Calculated properties

strontium magnesium osmium oxide (Sr2MgOsO6) [I4/m] was studied in r²SCAN, where its mean vibrational wavenumber of the Sr sublattice equals 118 cm-1, its mean vibrational wavenumber of the Mg sublattice equals 342 cm-1, its mean vibrational wavenumber of the Os sublattice equals 206 cm-1 and its mean vibrational wavenumber of the O sublattice equals 405 cm-1.